Calculated properties

| Compound | Space group | Functional | Result |
|---|---|---|---|
| Y₂NF₂ | P3̄m1 | r²SCAN+D4 | volume of the unit cell 69.55 Å³; number of formula units Z 1 |
| lenaite (FeAgS₂) | - | r²SCAN+rVV10 | volume of the conventional unit cell (16 atoms) 327.0 Å³ |
| rock-salt BaSe | Fm3̄m | MS2 | unit cell volume (8 atoms) 290.6 Å³ |
| Mn₂KS₂ | I4/mmm | PET-OMat-S (machine-learned potential) | conventional cell volume 177.6 Å³; number of atoms in the cell 10 |
| w-BN | - | PET-OMAD-S (machine-learned potential) | unit-cell volume 23.50 Å³; number of formula units Z 2 |
| AlInO₃ | R3c | DFT (PBEsol) | volume of the conventional unit cell (hexagonal axes) 307.6 Å³; number of formula units Z 6; volume per atom 10.25 Å³ |
| S₂O₃Cl₄ | P3 | rev-vdW-DF2 | unit cell volume 228.6 Å³; number of atoms in the cell 9; volume per atom 25.40 Å³ |
| GaAlPt₄Lu₄ | C2/m | MACE-MPA-0 (machine-learned potential) | unit-cell volume 399.3 Å³; number of atoms in the cell 20; volume per atom 19.96 Å³ |
| UPaCs₂Se₄ | P2/m | r²SCAN+rVV10 | cell volume 261.7 Å³; number of formula units Z 1; volume per atom 32.71 Å³ |
| OsO₂ | P4₂/mnm | PET-MAD (a learned potential that was trained on r²SCAN), at its own relaxed structure and not DFT's | unit cell volume (Z = 2) 63.78 Å³ |
| Sn₄SeS₅Te₂ | P1 | r²SCAN+D3(BJ) | cell volume 312.2 Å³; number of formula units Z 1 |
| CuV2S4 | Fd-3m | MACE-MPA-0 (machine-learned potential) | volume of the unit cell 959.1 Å³; number of formula units Z 8; volume per atom 17.13 Å³ |
| Li₄GeO₄ | Cmcm | DFT-LDA | conventional cell volume (Z = 4) 338.9 Å³ |
| BeSO₄ | I4̄ | optB88-vdW | cell volume (12 atoms) 137.9 Å³ |
| Ga₃ScC₃ | P6̄m2 | PET-OMat-S (machine-learned potential) | conventional cell volume (7 atoms) 99.89 Å³; volume per atom 14.27 Å³ |
| Sr₃Ba₃Sb₂N₂ | R3̄m | r2SCAN meta-GGA | cell volume (hexagonal axes) 922.5 Å³; number of formula units Z 3; volume per atom 30.75 Å³ |
| Cu₃GeS₄ | P4̄3m | r²SCAN+rVV10 | volume of the unit cell (Z = 1) 141.9 Å³ |
| CsBrClF | P6₃mc | SevenNet-l3i5+D3(BJ) (machine-learned potential) | volume of the conventional unit cell 298.9 Å³; number of atoms in the cell 8 |
| L12 CrPt3 | Pm-3m | r²SCAN+D3 | unit cell volume (Z = 1) 58.28 Å³ |
| InB₃N₂As₂ | P3m1 | HSE06 hybrid DFT | cell volume (Z = 1) 97.94 Å³ |
| RhY₂ | Pnma | r2SCAN meta-GGA | unit cell volume 294.2 Å³; number of formula units Z 4 |
| Sn₅Si₇ | P3m1 | DFT (PBEsol) | unit cell volume 307.4 Å³; number of atoms in the cell 12; volume per atom 25.61 Å³ |
| Cs2VF4 | I4/mmm | HSE12 | cell volume (14 atoms) 271.6 Å³ |
| AgBO₂ | Cc | r2SCAN meta-GGA | volume of the conventional unit cell (16 atoms) 228.3 Å³ |
| AuAgZr | Cmcm | r²SCAN+rVV10 | cell volume (12 atoms) 223.2 Å³ |
| Al₆Ni₃Ti | Amm2 | MACE-MPA-0 (machine-learned potential) | volume of the unit cell (Z = 2) 273.5 Å³ |
| Pb₂OSe | C2/c | r2SCAN meta-GGA | volume of the conventional unit cell (Z = 4) 396.5 Å³ |
| PtCeSi | I4₁md | MACE-MPA-0 (machine-learned potential) | unit cell volume 252.8 Å³; number of formula units Z 4; volume per atom 21.07 Å³ |
| chalcopyrite SnCdSb₂ | - | r2SCAN meta-GGA | unit cell volume 559.7 Å³; number of atoms in the cell 16; volume per atom 34.98 Å³ |
| Ni₂V₃GeSi₄ | Amm2 | r2SCAN meta-GGA | unit cell volume (20 atoms) 250.0 Å³ |
| RuTiCaPbO₆ | I4̄ | MACE-MPA-0 (machine-learned potential) | unit cell volume (Z = 2) 244.3 Å³; volume per atom 12.21 Å³ |
| InCuS2 | P3m1 | SevenNet-0+D3(BJ) (machine-learned potential) | unit cell volume 76.31 Å³; number of atoms in the cell 4 |